[r2SCAN meta-GGA] Li2MgCl4 in #65: total spin moment per formula unit = 0.00 μB